r²SCAN predicts that cubic Zr2C (Fd-3m) has an electron-phonon coupling strength λ of 0.161 and a mean free path of electrons at 300 K of 13.28 nm.
r²SCAN gives Ca2Ga3Zn (Cm) an electron-phonon coupling strength λ of 0.364 and a mean free path of electrons at 300 K of 8.409 nm.
GGA-PBEsol predicts that VAl (P21/m) has an electron-phonon coupling strength λ of 0.488 and a mean free path of electrons at 300 K of 5.392 nm.